First-principles data

With DFT (r2SCAN), we obtain for FeRh3Ga2 in P-3m1 a G of 70.7 GPa, a tensile modulus of 191 GPa, a Poisson ratio (ν) of 0.35, a mass density of 10.4 g/cm^3, a bulk modulus (K) of 216 GPa and a universal anisotropy index (5G_V/GR + KV/KR − 6) of 1.3. With DFT (r2SCAN), we obtain for LiSc2O3 in C2/m a G of 99 GPa and a tensile modulus of 244 GPa. With DFT (r2SCAN), we obtain for Sc3Ru3SiSb2 in P-62m a G of 73.1 GPa, a tensile modulus of 187 GPa, a Poisson ratio (ν) of 0.28, a mass density of 7.44 g/cm^3, a bulk modulus (K) of 143 GPa and a universal anisotropy index (5G_V/GR + KV/KR − 6) of 0.06. Calculations on Zr2CrFe3 in Amm2 with DFT (r2SCAN) yield a G of 73 GPa and a tensile modulus of 181 GPa.